Computed values

DFT-r2SCAN gives dicalcium hexaborate (Ca2B6O11) in P2_1/c, monoclinic an electron effective mass in a direction tilted 15 degrees from the c axis of 0.55 mₑ, an electron m* (∥ b) of 0.74 mₑ and an electron eff. mass (15° off the (100) normal) of 0.78 mₑ.
DFT-HSE06 predicts that intermetallic Mg3La3NiPd2 in P-62m, hexagonal (+2% biaxial strain in the (10-10) plane, other dimensions held) has a calculated band gap Eg of 0.00 eV.